First-principles data

## BaPd3Zn9 (C2/m)
r²SCAN results
density of states at the Fermi energy: 0.40 per eV per atom

## Ca₃Zn (Pnma)
r²SCAN results
volume per atom: 34 Å³/atom

## AgCu₂TaSe₄ (P-42m)
r²SCAN results
remark: signs depend on the cell's orientation
d14 coefficient for second-harmonic generation: -6.01 pm/V

## LaTiPt2Zn (I-4m2), (100) surface, 8.1 Å film
vdW-DF3-opt2 results
remark: doubtful: it includes the strain energy of another functional's geometry
E_surf: 1.5 J/m²

## Rb2K3AuP2 (P63/mmc)
HSE results
theoretical minimum direct band gap: 1.13 eV
theoretical Eg (with SOC): 1.01 eV
theoretical lowest direct bandgap including spin-orbit interaction: 1.07 eV

## ordered Ba₀.₅Sr₂.₅Bi₂ (C2/m)
r²SCAN+rVV10 results
C44: 17.1 GPa
C55: 6.8 GPa
C66: 18.9 GPa
C15: 2.9 GPa
C25: -1.0 GPa
C35: 0.7 GPa

## TlUOBr4 (C2/m)
r²SCAN+rVV10 results
E_above_hull: 0.0 meV atom⁻¹
cohesive energy per atom: 4.22 eV per atom
crystal density: 6.20 g/cc
ΔEf with SOC: -1.768 eV per atom

## Ta₂W₃N₅ (Amm2), -1% biaxial strain in the (001) plane
r²SCAN results
density of states within about 0.2 eV of the Fermi energy: 0.354 states/eV per atom
energy relative to the unstrained structure: 5.623 meV atom⁻¹
average of the two in-plane principal stresses (tension taken as positive): -8.489 GPa

## Na₂NiGaO₄ (P2/m)
r²SCAN+U results
electron effective mass along the b axis: 1.1 m_0
me* at 5° from a: 1.8 m_0
electron effective mass at 5° from the normal to the ab plane: 3.4 m_0

## MgAl₂GeN₄ (I-42m)
G0W0 with spin-orbit coupling results
theoretical energy band gap: 5.4 eV

## Mn₂Pd₉Zn (P4/mmm)
r²SCAN results
E_form: -0.3 eV per atom

## HfZn₃Ga₃ (R-3m)
MS1 results
density of states within about 0.2 eV of the Fermi energy: 0.288 states/eV per atom

## Fe₅Ni₇ (001) surface (C2/m), Fe₂Ni termination above FeNi₂ and, on the other side, FeNi₂ termination above FeNi₂ and FeNi₂
r²SCAN results
γ_avg: 2.50 J/m²
mean surface stress (fxx + fyy)/2 (tension positive): 2.5 N/m

## Mn₂Pd₉Al (P4/mmm)
r²SCAN results
density of states at the Fermi energy: 0.78 per eV per atom

## BaLaN₄ (C2)
r²SCAN with the coupling to phonons results
Sommerfeld constant from r2SCAN with any spin-orbit coupling correction included: 11.63 mJ/(mol K²)

## Mn₂Pd₂Au₃ (C2/m)
r²SCAN results
abs(CQ) for Pd: 42.1 MHz
highest NQR transition frequency for Pd: 11.7 MHz

## Ru₂Rh₃Pt₃ (Immm)
r²SCAN results
volume per atom: 14 Å³/atom

## Mn₃Cr₃V₂O₁₆ (P1)
r²SCAN+U results
volume per atom: 10 Å³/atom

## Sr₃Mn₂PuO₉ (P-3m1)
r²SCAN+U results
absolute value of the spin moment μS at the Mn site (SOC included): 2.69 Bohr magnetons
absolute value of the spin moment μS at the Pu site (SOC included): 3.12 Bohr magnetons

## BaHOCl (P6₃mc)
r²SCAN results
volume per atom: 22 Å³/atom

## V₃Rh₃Pt₂ (Immm)
r²SCAN results
avg. Bader charge (V): 1.15 e
avg. Bader charge (Rh): -0.73 e
avg. Bader charge (Pt): -0.64 e

## Y3RhPt2InSn2 (Amm2)
r²SCAN results
C44: 53.0 GPa
C55: 63.3 GPa
C66: 64.3 GPa

## Cs₃Sb (P6₃/mmc)
r²SCAN+SOC results
valence-band spin splitting: 0.00 meV
valence-band spin-splitting coefficient α: 0.00 eV Å
spin splitting of the conduction band: 0.00 meV
spin-splitting strength α in the conduction band: 0.00 eV Å

## Tl₂Hg₃S₄ (C2/c), on the r2SCAN+rVV10 structure
B3LYP results
remark: it relaxed far from the starting structure
theoretical minimum direct band gap: 2.84 eV

## Nb₃RuCN₃ (Pm), on the lattice of Mo3RuCN3
r²SCAN+SOC results
density of states within about 0.2 eV of the Fermi energy: 0.310 states/eV per atom

## BaRh3Sn2 (P6/mmm), -1% biaxial strain in the (11-20) plane
r²SCAN results
volume per atom: 21 Å³/atom

## CuMg₂WO₆ (P2₁/c), V(O) (q = 0), site 4e at 0.2 0.71 0.39, O-rich
r²SCAN results
formation energy of the unrelaxed defect: 5.18 eV
total magnetic moment change ΔM: 0.0 Bohr magnetons

## Ba₃FeO₅ (Pnma)
r²SCAN+U results
E_form: -2.5 eV per atom

## BaSr4Au2O8 (I4/mmm), Ba on Au's site
HSE results
(0/-) charge transition level above the VBM: 1.21 eV
(0/-) charge transition level below the CBM: 1.81 eV

## lithiomarsturite (LiCa₂Mn₂Si₅O₁₄(OH))
r²SCAN+U results
number of 3d electrons per manganese atom in filled states: 5.2
mean energy of the filled manganese 3d states measured from the valence band edge: -2.07 eV
number of 1s electrons per hydrogen atom in filled states: 0.4
mean energy of the filled hydrogen 1s states measured from the valence band edge: -8.34 eV
number of 3p electrons per silicon atom in filled states: 0.9
mean energy of the filled silicon 3p states measured from the valence band edge: -5.96 eV

## Ti6Pd5Sn (Cmmm)
r²SCAN results
electronic density of states N(EF) with SO coupling: 0.86 per eV per atom

## Ni₂AgCuAl₆ (P3m1), +4.5% shear strain between [0001] and [11-20]
TASK results
density of states within about 0.2 eV of the Fermi energy: 0.172 states/eV per atom